Computed values

| Crystal | Space group | Method | Result |
|---|---|---|---|
| Na$_2$CrHf$_2$S$_6$ (sodium chromium hafnium sulfide) | C2/m, #12 | r2SCAN | hole mass (along b) 2.1 m_e; hole mass (at 2° from a) 4.0 m_e; hole mass (at 2° from the normal to the ab plane) 17 m_e |
| NdErO2(CN2) | P3m1 | r2SCAN | hole mass (in the ab plane) 3.7 m_e; hole mass (along c) 2.2 m_e |
| Tl$_2$PuS$_3$ (thallium plutonium sulfide) | P2$_1$/m, #11 | r2SCAN+rVV10 | hole mass (along b) 0.92 m_e; hole mass (at 10° from [10−1]) 1.3 m_e; hole mass (at 25° from the normal to the bc plane) 3.4 m_e |
| KLuTe$_2$ (potassium lutetium telluride) | R$\bar{3}$m, #166 | r2SCAN+rVV10 | hole mass (in the ab plane) 0.35 m_e; hole mass (along c) 2.4 m_e |
| KPdH2Cl8 | P-1 | r2SCAN+rVV10 | hole mass (at 9° from a) 1.9 m_e; hole mass (at 14° from the normal to the ac plane) 7.6 m_e; hole mass (at 6° from the normal to the ab plane) 29 m_e |
| alpha-Co2P2O7 | P21/c | r2SCAN+U | hole mass (along b) 10 m_e; hole mass (at 4° from [10−1]) 12 m_e; hole mass (at 12° from [101]) 28 m_e |
| CsTlCoBr4 | P21/m | r2SCAN+U+rVV10 | hole mass (at 2° from the normal to the bc plane) 0.85 m_e; hole mass (at 2° from c) 1.2 m_e; hole mass (along b) 3.2 m_e |
| SrSnF6 | R-3m | r2SCAN | hole mass (in the ab plane) 2.0 m_e; hole mass (along c) 13 m_e |
| Rb$_4$Mg$_3$Br$_{10}$ (rubidium magnesium bromide) | I4/mmm, #139 | r2SCAN+rVV10 | hole mass (in the ab plane) 1.9 m_e; hole mass (along c) 32 m_e |
| CoAu$_2$(CN)$_8$·8H$_2$O | P$\bar{1}$, #2 | r2SCAN+rVV10 | hole mass (along [101]) 6.2 m_e |
| AgOsP$_2$O$_8$ | C2/m, #12 | r2SCAN | hole mass (at 6° from the normal to the ab plane) 3.6 m_e; hole mass (along b) 8.0 m_e; hole mass (at 6° from a) 25 m_e |
| C$_{14}$H$_{18}$ClNO$_2$ | P$\bar{1}$, #2 | r2SCAN+rVV10 | hole mass (along a) 2.1 m_e |
| Rb$_3$ICl$_2$ | P$\bar{3}$m1, #164 | r2SCAN+rVV10 | hole mass (in the ab plane) 2.2 m_e |
| Ba$_2$Zr$_7$O$_{16}$ (barium zirconium oxide) | R$\bar{3}$, #148 | r2SCAN | hole mass (in the ab plane) 2.3 m_e; hole mass (along c) 30 m_e |
| CsPbRhCl$_6$ (cesium lead rhodium chloride) | P312, #149 | r2SCAN+rVV10 | hole mass (in the ab plane) 26 m_e; hole mass (along c) 8.5 m_e |
| CoZnP$_2$O$_7$ | P2$_1$/c, #14 | r2SCAN+U | hole mass (at 9° from a) 25 m_e; hole mass (along b) 39 m_e |
| ZrGeTe$_3$Se | Cmc2$_1$, #36 | r2SCAN+rVV10 | hole mass (along c) 0.46 m_e; hole mass (along b) 0.61 m_e; hole mass (along a) 0.98 m_e |
| Tb$_7$CoI$_{12}$ (terbium cobalt iodide) | R$\bar{3}$, #148 | r2SCAN+rVV10 | hole mass (in the ab plane) 2.6 m_e; hole mass (along c) 2.4 m_e |
| Ba2TeCl2 | P-3m1 | r2SCAN+rVV10 | hole mass (in the ab plane) 1.5 m_e; hole mass (along c) 34 m_e |
| La$_2$MgMoO$_6$ (lanthanum magnesium molybdenum oxide) | P2$_1$/c, #14 | r2SCAN+U | hole mass (at 15° from a) 3.1 m_e; hole mass (along b) 10 m_e; hole mass (at 15° from the normal to the ab plane) 16 m_e |
| K$_2$Pu$_3$Cl$_8$ (potassium plutonium chloride) | C2/m, #12 | r2SCAN+rVV10 | hole mass (along b) 1.4 m_e; hole mass (at 7° from c) 9.7 m_e; hole mass (at 7° from the normal to the bc plane) 30 m_e |
| KSe$_3$ (potassium selenide) | C2, #5 | r2SCAN+rVV10 | hole mass (along a) 0.54 m_e; hole mass (along b) 0.89 m_e; hole mass (normal to the ab plane) 1.9 m_e |
| Ga$_2$SbS$_4$ | I4/m, #87 | r2SCAN+rVV10 | hole mass (in the ab plane) 3.3 m_e; hole mass (along c) 2.5 m_e |
| GdIn3S6 | P21/m | r2SCAN | hole mass (at 7° from c) 1.0 m_e; hole mass (along b) 1.0 m_e; hole mass (at 7° from the normal to the bc plane) 7.2 m_e |
| MnN2F4 | C2/m | r2SCAN+U+rVV10 | hole mass (along b) 2.7 m_e; hole mass (along a) 13 m_e |
| CdRuCl$_6$ (cadmium ruthenium chloride) | C2/m, #12 | r2SCAN+rVV10 | hole mass (at 17° from c) 5.2 m_e; hole mass (at 17° from the normal to the bc plane) 11 m_e; hole mass (along b) 23 m_e |
| CsTl2TmCl6 | R3 | r2SCAN+rVV10 | hole mass (in the ab plane) 3.6 m_e; hole mass (along c) 10 m_e |
| AcNiPuO$_6$ (actinium nickel plutonium oxide) | P312, #149 | r2SCAN+U | hole mass (in the ab plane) 3.6 m_e; hole mass (along c) 15 m_e |
| MgIn$_2$IrO$_6$ (magnesium indium iridium oxide) | R3, #146 | r2SCAN | hole mass (in the ab plane) 2.5 m_e; hole mass (along c) 4.7 m_e |
| TlVI$_4$ (thallium vanadium iodide) | P$\bar{1}$, #2 | r2SCAN+U+rVV10 | hole mass (at 14° from [1−11]) 0.34 m_e; hole mass (at 28° from the normal to the bc plane) 1.1 m_e; hole mass (at 12° from [1−1−1]) 4.7 m_e |
| glaserite-type Cs$_{1.5}$Na$_{0.5}$MoO$_4$ | - | r2SCAN | hole mass (in the ab plane) 20 m_e; hole mass (along c) 4.7 m_e |
| TlBa$_2$Cr$_2$F$_{11}$ (thallium barium chromium fluoride) | I4/mmm, #139 | r2SCAN+U | hole mass (in the ab plane) 30 m_e |